| Compound | Symmetry | System | Functional | Remark | Result | expt. |
|---|---|---|---|---|---|---|
| Co₄Mn₂Pt₃ | C2/m, #12 | -1.2% biaxial strain parallel to (001) | PET-OMat-S (machine-learned potential) | - | V/N 13.0 Å³/atom | - |
| Cl₃NbSe | P2/c, #13 | - | r2SCAN + SOC | The undoped crystal's own electrons and holes change the coefficient by 10 μV/K or more up to 10¹⁹ per cm³ at 900 K, and the second set's often at heavier doping and lower temperature too. Those values hang on the gap, and on giving electrons and holes the same relaxation time. r2SCAN usually makes a gap too narrow. HSE06 gives these bands a gap of 1.81 eV | intrinsic thermopower at 600 K with a scattering rate proportional to the density of states -32 uV/K; intrinsic thermopower at 900 K with a scattering rate proportional to the density of states -49 uV/K | - |
| SiGe₃/a-Sc₂O₃ interface | - | - | r2SCAN with hybrid band edges | a learned potential made the glass; this method failed its lab check | conduction band offset (barrier for electrons) 2.177 eV; valence band offset (barrier for holes) 2.783 eV | - |
| Zr4CdC2As | P-6m2 | - | PBEsol | - | formation energy -0.82 eV per atom | - |
| Gd₃Nb₀.₅Sb₀.₅O₇ | Cmcm, #63 | random substitutional alloy | HSE06 | The cell didn't keep the structure that is given, since the atoms of one kind of site moved 0.18 Å together, so its values are those of a distorted form | calculated energy gap 4.62 eV | - |
| FeGaRuV | F4̄3m, #216 | - | r2SCAN | metallic, and in good metals electrons carry most of the heat | bulk-to-shear modulus ratio 1.63; P-wave velocity VP 6.19 km s⁻¹; transverse acoustic velocity 3.60 km s⁻¹; average sound velocity 4.00 km s⁻¹; characteristic Debye temperature Θ 512 K; κL,min 1.4 W/(m·K) | - |
| C9H7BrN2O4 | P21 | - | r2SCAN+rVV10 | - | electric field gradient Vzz at Br 74.5 ×10²¹ V/m²; EFG asymmetry (Br) 0.10; magnitude of the Br quadrupole coupling constant 556 MHz; frequency of the uppermost Br NQR line 278 MHz | - |
| IrLiO₆Pb₂ | R3, #146 | - | r2SCAN | - | net magnetization 0.06 μB/atom | - |
| HgAs2Cl6 | C2/c | - | r2SCAN+rVV10 | - | electric field gradient Vzz at As -16.8 ×10²¹ V/m²; EFG asymmetry (As) 0.19; magnitude of the As quadrupole coupling constant 126 MHz; frequency of the uppermost As NQR line 63.4 MHz | - |
| AlAuSSe | Pm, #6 | lattice parameters set to InAlSSe values | r2SCAN+D3(BJ) | - | electronic density of states near the Fermi level (within about 0.2 eV) 0.464 states/eV per atom | - |
| Bi₂O₇Sr₂ | Imma, #74 | nitrogen-for-oxygen substitution, position 4e, fractional coordinates 0, 0.25, 0.85, with the crystal's decomposition phases as atomic reservoirs | r2SCAN with HSE06 band edges | further charges may be stable | formation energy at the VBM for charge state +2 1.24 eV | - |
| CuLa₃O | Cmcm, #63 | - | r2SCAN | - | electric field gradient Vzz at Cu 3.04 ×10²¹ V/m²; EFG asymmetry (Cu) 0.54; magnitude of the Cu quadrupole coupling constant 16.2 MHz; frequency of the uppermost Cu NQR line 8.47 MHz; electric field gradient Vzz at O -0.23 ×10²¹ V/m²; EFG asymmetry (O) 0.47 | - |
| CuGeNd₃Se₇ | P6₃, #173 | - | r2SCAN+rVV10 | - | bulk-to-shear modulus ratio 1.95; P-wave velocity VP 4.07 km s⁻¹; transverse acoustic velocity 2.25 km s⁻¹; average sound velocity 2.50 km s⁻¹; characteristic Debye temperature Θ 257 K; κL,min 0.56 W/(m·K) | - |
| amorphous (Hf₀.₅₁Ti₀.₂₇Si₀.₂₂)O₂ | - | - | r2SCAN+rVV10 | a learned potential made the glass; this method failed its lab check; its conductivities tend to be low | thermal conductivity at 600 K from Allen-Feldman theory 0.902 W/(m·K) | - |
| CdSb-type SbZn | - | - | r2SCAN + SOC | The undoped crystal's own electrons and holes change the coefficient by 10 μV/K or more up to 10¹⁹ per cm³ at 600 K and up to 10¹⁹ at 900 K, and the second set's often at heavier doping and lower temperature too. Those values, of which some even have their sign reversed, hang on the gap, and on giving electrons and holes the same relaxation time. r2SCAN usually makes a gap too narrow. HSE06 gives these bands a gap of 0.57 eV | Sc (undoped, 300 K) 39 uV/K; Sc (undoped, 600 K) 24 uV/K; Sc (undoped, 900 K) 23 uV/K | - |
| La₄S₂SbTe | Imma, #74 | - | r2SCAN+rVV10 | - | La 5d PDOS at EF (states/eV/La atom) 0.69; La 4f PDOS at EF (states/eV/La atom) 0.14; Sb 5s PDOS at EF (states/eV/Sb atom) 0.002; Sb 5p PDOS at EF (states/eV/Sb atom) 0.13; Te 5s PDOS at EF (states/eV/Te atom) 0.002; Te 5p PDOS at EF (states/eV/Te atom) 0.086 | - |
| Ag₂Al₂STe₃ | C2, #5 | strontium-for-silver substitution, at the defect's most favorable μ limit | r2SCAN+rVV10 with HSE06 band edges | - | energy of defect formation with the Fermi level at the gap centre 1.84 eV | - |
| Mo2Se3S | P3m1 | S on Mo's site, site 1a at 0 0 0 | HSE06 | further charges may be stable | transition level ε(-/0) measured from the VBM 0.75 eV; transition level ε(-/0) measured down from the CBM 0.47 eV | - |
| ZrTaP | Pnma | - | r2SCAN | - | nearest-neighbour Ta–P distance 2.54 Å; nearest-neighbour Zr–P distance 2.71 Å | - |
| NaCl-type BrNa | - | - | PBEsol | - | polycrystalline longitudinal elastic wave velocity vl 3.401 km s⁻¹; polycrystalline transverse sound velocity 1.928 km s⁻¹; ΘD (elastic) 215.2 K | longitudinal speed of sound 3.33 km/s (NaCl structure, polycrystal, derived from elastic constants and density, VRH average), transverse speed of sound 1.912 km/s (rock salt, 300 K, Hill average of single-crystal elastic constants, ultrasonic pulse), Debye temperature 225 K (rocksalt, calorimetric, low-temperature limit) |
| HfInSc₆ | P4/mmm, #123 | - | r2SCAN | - | Re εr at 633 nm wavelength -3.8; optical dielectric constant (imaginary part, 633 nm) 16 | - |
| Li2InAlSeS3 | Cm | - | PBEsol | - | V/N 21.5 Å³/atom | - |
| Hg₂Rh₃Sc₂ | I4/mmm, #139 | - | r2SCAN | - | formation energy -0.60 eV per atom | - |
| WP2 on ZnO(10-10) | - | - | r2SCAN | - | energy per unit interface area 1.07 J m-2 | - |